Simulation summary

| crystal | space group | system | functional | remark | result |
|---|---|---|---|---|---|
| orthorhombic Nd3Cu4Ge4 | Immm, No. 71 | - | DFT (PBEsol) | - | density 8.11 g/cm³; energy above competing phases -1 meV/atom; states at Fermi level 0.22 per eV per atom |
| BaRhCu2 | R-3m | - | DFT (r2SCAN) | - | shear modulus 23.8 GPa; Young's modulus 64.2 GPa; Poisson ratio 0.35; density 7.06 g/cm³; hydrostatic bulk modulus 67.0 GPa; universal anisotropy index 7.8 |
| monoclinic manganese phosphorus triselenide (MnPSe3) | C2/m, No. 12 | - | hybrid DFT (HSE06) | - | computed layer band gap 2.49 eV |
| BaSeI | Immm | - | PBEsol+D3(BJ) | without LO-TO splitting | top optical phonon 278 cm⁻¹ |
| Fe-B-C metallic glass (22 at.% B and 5 at.% C, balance Fe) | - | - | DFT (r2SCAN) | a learned potential made the glass; this method failed its lab check | vibrational thermal conductivity at 300 K 0.90 W/(m K) |
| orthorhombic GaSiAs | Imm2, No. 44 | - | hybrid DFT (HSE06) | - | computed least direct gap 1.90 eV |
| Li2PdBr4 | C2/m | (20-1) surface | the study of adsorption in HSE06 (starting from r2SCAN+rVV10's structures) | - | adsorption energy of CO by HSE06 -0.171 eV |
| Ir(100)/SrHfO3(101) Schottky contact | - | - | r2SCAN+rVV10 with HSE06 band edges | this method failed a lab check: a barrier's change between two metals on one substrate | electron barrier 3.01 eV; hole barrier 2.73 eV |
| rhombohedral NbHTeS | R3m, No. 160 | - | r2SCAN+rVV10 | - | energy above hull 4 meV/atom; cohesive energy 4.45 eV/atom; density 6.03 g/cm³; formation energy with spin-orbit coupling -0.771 eV/atom |
| Sc3Fe2Ga6 | Pnma | - | DFT (r2SCAN) | - | resistivity times mean free path along worst axis 71.8 ×10⁻¹⁶ Ω m² |
| orthorhombic KCuPuTe3 | Cmcm, No. 63 | - | r2SCAN+rVV10 | - | band centre from the valence band top (filled shells, Pu 5f) -1.32 eV; electrons per atom (filled shells, Te 5s) 1.7; band centre from the valence band top (filled shells, Te 5s) -10.52 eV; electrons per atom (filled shells, Te 5p) 4.5; band centre from the valence band top (filled shells, Te 5p) -2.07 eV |
| tetragonal Mg2Sc2Au4B | I4/mmm, No. 139 | - | DFT (PBEsol) | - | lowest optical phonon at the zone centre (negative if imaginary) -26.29 cm⁻¹ |
| tetragonal ZrTi2S | P42/n, No. 86 | (121) facet | DFT (r2SCAN) | - | surface energy 1.62 J/m² |
| trigonal Bi2MnO6 | P312, No. 149 | - | DFT (r2SCAN) | - | density 7.92 g/cm³; energy above competing phases 51 meV/atom; cohesive energy 4.14 eV/atom |
| monoclinic VNi2Ir2 | C2/m, No. 12 | - | DFT (r2SCAN) | - | magnetisation 0.13 T; spin polarisation at Fermi level 5 % |
| amorphous Ge26Si18Se37Te19 | - | - | r2SCAN+rVV10 | a learned potential made the glass | electronic dielectric constant 8.73; static dielectric constant 14.0 |
| tetragonal Cs2BaPa2O7 | I4/mmm, No. 139 | - | r2SCAN shifted to the HSE06 gap | - | refractive index at 589 nm (across c) 1.91; refractive index at 589 nm (along c) 1.96 |
| Al3PAs2 | I-4m2 | -0.8% biaxial strain in the (110) plane | DFT (PBEsol) | - | energy relative to the unstrained cell 1.051 meV/atom; mean in-plane stress, positive in tension -0.928 GPa |
| monoclinic C8H7FO2 | P21/c, No. 14 | - | r2SCAN+rVV10 | - | mean electron mass 6.70 electron masses |
| triclinic Ba4Ge2Te5Se3 | P1, No. 1 | - | r2SCAN+rVV10 shifted to the HSE06 gap | - | refractive index at long wavelengths 2.60; electronic permittivity 6.74; refractive index at 589 nm 2.94; birefringence at long wavelengths 0.154; birefringence at 589 nm 0.416; onset of direct absorption at 1 per μm 1.69 eV |
| AgZnPS4 | Pna21 | holes | HSE06 + SOC | - | highest power factor over relaxation time (with a coefficient of at least 100 microvolt per K, 300 K) 8.0 ×10¹⁰ W/(m K² s) |
| orthorhombic Ba2HfTiRh2P4 | C222, No. 21 | - | hybrid DFT (HSE06) | - | density of states within about 0.2 eV of the Fermi level 0.309 states/eV per atom |
| hexagonal La3Ir2PdSn3 | P-62m, No. 189 | - | DFT (r2SCAN) | - | field gradient Vzz (Sn) 10.7 ×10²¹ V/m²; field gradient's asymmetry (Sn) 0.08 |
| tetragonal Hf2TaBi | P4/mmm, No. 123 | - | DFT (r2SCAN) | - | field gradient Vzz (Hf) -5.32 ×10²¹ V/m²; field gradient's asymmetry (Hf) 0.00; quadrupole coupling size (Hf) 434 MHz; highest NQR line (Hf) 93.0 MHz; field gradient Vzz (Ta) 31.9 ×10²¹ V/m²; field gradient's asymmetry (Ta) 0.00 |
| tetragonal Mg2Ru2Ga | P4/mbm, No. 127 | - | DFT (r2SCAN) | - | absorption of a small sphere in water (400 to 700 nm) 21 μm²/μm³; absorption of a small sphere in water (700 to 1350 nm) 3.8 μm²/μm³ |
| rhombohedral Te2Se | R3m, No. 160 | Se 3d5/2 | hybrid DFT (HSE06) | - | binding energy from the valence band top 52.24 eV |
| hexagonal Cu2ZrSn | P63/mmc, No. 194 | - | DFT (r2SCAN) | - | energy of formation -0.31 eV per atom |
| CsPbVSe4 | P21/m | - | r2SCAN+rVV10 | - | energy above hull 9 meV/atom; cohesive energy 3.74 eV/atom; density 5.25 g/cm³; formation energy with spin-orbit coupling -0.900 eV/atom |
| CoPdAg2In | P3m1 | +1.6% biaxial strain in the (0001) plane | DFT (r2SCAN) | - | lowest optical phonon at the zone centre (negative if imaginary) 85.82 cm⁻¹ |
| Y5Ge3 | P63/mcm | - | DFT (r2SCAN) | - | plasma energy 1.7 eV; root mean square Fermi speed 0.23 ×10⁶ m/s; states of both spins at Fermi level 0.51 per eV per atom; electron phonon coupling lambda 0.28; transport electron phonon coupling 0.32; phonon energy below which half of the transport coupling lies 14 meV |
| trigonal Ba3Ta2CrO9 | P-3m1, No. 164 | - | DFT (r2SCAN) | - | lattice constant a 5.725 Å; lattice constant c 7.021 Å; density 8.082 g/cm³; mean distance to the nearest neighbour 2.174 Å; shortest distance from Cr to its first shell of neighbours 2.036 Å; longest distance from Cr to its first shell of neighbours 2.036 Å |
| Ta3Ga2C | P4132 | - | DFT (r2SCAN) | - | field gradient Vzz (Ta) -45.5 ×10²¹ V/m²; field gradient's asymmetry (Ta) 0.77; quadrupole coupling size (Ta) 3490 MHz; highest NQR line (Ta) 700 MHz; field gradient Vzz (Ga) -4.99 ×10²¹ V/m²; field gradient's asymmetry (Ga) 0.00 |